Simulation summary

Q: What does DFT-PBEsol give for Au₂HfRh₆ [Immm]?
A: The unit cell volume is 270.1 Å³ and the number of formula units Z is 2.

Task: estimate the MACE-MPA-0 (machine-learned potential) result for Br₄CsO₂PuRb [Cm].
Answer: unit cell volume (18 atoms) 660.9 Å³ and volume per atom 36.72 Å³